| Formula | Space group | System | Theory | Remark | Energy difference ΔE with respect to the FM-initialised solution [meV per Mn atom] |
|---|---|---|---|---|---|
| Mn4SnSb3 | P-6m2 | spins up-up-down | r²SCAN | doubtful | 126.2 |